Simulation summary

| Compound | Space group | Functional | Remark | Net magnetic moment per formula unit [μB] |
|---|---|---|---|---|
| AgBaTe₃V | P2₁/m, monoclinic | HISS | - | 2.00 |
| V2CoOs | P4/mmm | r²SCAN | other calculations of this phase find no net moment | 2.73 |
| AuCoCuNNi | Pmmm, orthorhombic | LDA | another spin order may be lower | 1.2 |
| Co₂Cu₆Ni₃Pt₅ | P1, triclinic | PBEsol | another spin order may be lower | 5.26 |
| Ag₂BaCl₈Ru | P1̄, triclinic | r2SCAN+rVV10 | - | 0.00 |
| SeTeZr | C2/m, monoclinic | r2SCAN+rVV10 | - | 0.00 |
| CoFeNi | Imm2, orthorhombic | PBE | - | 4.86 |
| BaNbO₇Re | P2₁, monoclinic | r²SCAN | - | 0.00 |
| CoI2 | C2/m | LDA | - | 0.40 |
| FeNi2Au | R-3m | PBEsol+SOC | another spin order may be lower | 3.96 |
| Mg₃N₈NiTi₄ | R3̄m, rhombohedral | r²SCAN | - | 0.00 |
| Co₃Zr | Cmcm, orthorhombic | r²SCAN | - | 4.15 |